We ran revPBE+D3 on BiSbTeSe2 [R3m] and found that its atomic volume is 28.2 Å³ per atom. We ran BLYP on Zr2GaP [R-3m] (remark: without LO-TO splitting) and found that its highest phonon wavenumber at q = 0 (without LO–TO splitting) is 332 cm^-1. We ran r²SCAN with HSE06 band edges on Pb on the Bi site in Bi14O16(SeO4)5 [C2] (4c site (0.24, 0, 0.82)) (remark: further charges may be stable) and found that its E(3+/2+) - E_VBM is 0.66 eV, its E_CBM - E(3+/2+) is 3.20 eV, its E(2+/-) - E_VBM is 1.01 eV and its E_CBM - E(2+/-) is 2.85 eV. When InP/InAs0.8125P0.1875 grown on InAs0.8125P0.1875(001) is calculated with HSE06 with spin–orbit coupling, the CBO (InAs0.8125P0.1875 relative to InP) is -0.380 eV, the VBO (InP relative to InAs0.8125P0.1875) is -0.216 eV, the computed band gap Eg of InP is 1.080 eV and the computed band gap Eg of InAs0.8125P0.1875 is 0.484 eV.